When Mg$_{2}$Mo$_{2}$C in P-3m1 is calculated with r²SCAN-L, the net moment per formula unit is 0.00 μB.
When ScMnCo in Imma is calculated with BLYP (remark: not the ground state), the net moment per formula unit is 1.21 μB.